DFT results

r2SCAN+DMFT at 600 K with a fixed double counting run on Co in Im-3m, double counting: fixed, bands: r2scan, kelvin: 600 finished: resistivity change with the assumed scattering rate scaled by 0.1 = 29 %, DMFT power factor in the paramagnetic state at 600 K = 0.1 μW/(cm K²), electronic thermal conductivity κe in the paramagnetic state at 600 K from DMFT = 37.2 W/mK
PBEsol+DMFT at 600 K with a fixed double counting run on Lu2Co12P7 in P-6, double counting: fixed, bands: pbesol, kelvin: 600 finished: resistivity change with the assumed scattering rate scaled by 0.1 = 37 %, DMFT power factor in the paramagnetic state at 600 K = 2.9 μW/(cm K²), electronic thermal conductivity κe in the paramagnetic state at 600 K from DMFT = 5.6 W/mK